Calculations on SnWTe4 in P-6m2, no. 187 with LDA yield a unit cell volume of 157.1 Å³, a number of formula units Z of 1 and a volume per atom of 26.18 Å³. Calculations on FeK3As2O6 in P-3m1, no. 164 with r2SCAN+U yield a cell volume V (Z = 1) of 187.3 Å³ and a volume per atom of 15.61 Å³. With r2SCAN+rVV10, we obtain for Ag2BaGeS4 in I222, no. 23 a unit cell volume (16 atoms) of 373.0 Å³ and a volume per atom of 23.31 Å³. Calculations on SnAuBa in P-6m2, no. 187 with WC yield a cell volume (Z = 1) of 87.30 Å³. Calculations on HgAu2SiS3Te in Cm, no. 8 with PBEsol yield a conventional cell volume of 373.1 Å³ and a number of atoms in the cell of 16. Calculations on Ta3GeSi5 in Cm with AM05 yield a unit cell volume of 261.8 Å³, a number of formula units Z of 2 and a volume per atom of 14.54 Å³. With r2SCAN, we obtain for ordered Ba0.5Sr0.5Te in P4/mmm, no. 123 a unit cell volume of 164.4 Å³ and a number of atoms in the cell of 4. Calculations on NiRhMo2 in Pmmm, no. 47 with TM yield a volume of the conventional unit cell of 54.93 Å³ and a number of formula units Z of 1.